{"formula": "PbIn2Br6", "sg": "R3", "xc": "r2SCAN+rVV10", "hole mass (in the ab plane) [m_e]": 4.4, "hole mass (along c) [m_e]": 1.2}
{"formula": "Mn₂NiAuN", "sg": "P4/mmm", "xc": "r²SCAN", "elastic constant (C11) [GPa]": 257, "elastic constant (C12) [GPa]": 77.1, "elastic constant (C13) [GPa]": 114, "elastic constant (C33) [GPa]": 306, "elastic constant (C44) [GPa]": 72.4, "elastic constant (C66) [GPa]": 58.4}
{"formula": "SnGeO₃", "sg": "R-3", "case": "holes", "xc": "HSE06 + SOC", "Seebeck coefficient at 300 K (doping 1e+18 per cm³) [μV/K]": 404, "Seebeck coefficient at 300 K (doping 1e+19 per cm³) [μV/K]": 214, "Seebeck coefficient at 300 K (doping 1e+20 per cm³) [μV/K]": 70}
{"formula": "Na₂PSe₂S", "sg": "C2/m", "xc": "r2SCAN+rVV10 shifted to the HSE06 gap", "onset of direct absorption at 1 per μm [eV]": 3.54, "calculated onset above band gap [eV]": 0.65, "onset of direct absorption at 10 per μm [eV]": 3.94, "direct absorption at 589 nm [per μm]": 0.00, "efficiency of an ideal solar cell 0.5 μm thick by direct absorption [%]": 1.0}
{"formula": "CaZn(CO₃)₂", "sg": "R-3", "case": "O vacancy", "xc": "r2SCAN with HSE06 band edges", "unpaired electrons (charge +2)": 0.00, "unpaired electrons (charge +1)": 1, "unpaired electrons (charge 0)": 0.00, "unpaired electrons (charge -1)": 1, "unpaired electrons (charge -2)": 0.00}
{"formula": "beta-LaSc3(BO3)4", "sg": "R32", "case": "(11-23) surface, ending in 2 O over B, half a plane of Sc, half a plane of O, half a plane of O, Sc, half a plane of B, O, half a plane of O and O, from the bulk band edges", "xc": "r²SCAN", "surface electron affinity [eV]": 1.8}
{"formula": "Ag₂HfS₂Se", "sg": "C2/m", "case": "uniaxial strain ε = -2% along [010]", "xc": "HSE06", "calculated smallest direct gap [eV]": 2.082, "energy relative to the unstrained cell [meV/atom]": 1.990, "uniaxial stress, positive in tension [GPa]": -1.346}
{"formula": "TiSiC2", "sg": "R3m", "xc": "PET-MAD-S 1.6+D3(BJ) (machine-learned potential)", "lowest optical phonon at the zone centre (negative if imaginary) [cm⁻¹]": 114.6}